Simulation summary

| compound | space group | method | unit-cell volume (16 atoms) [Å³] | volume per atom [Å³] |
|---|---|---|---|---|
| MgTiIrAl | F-43m, cubic | PET-OMAD-S+D3(BJ) (machine-learned potential) | 230.5 | 14.41 |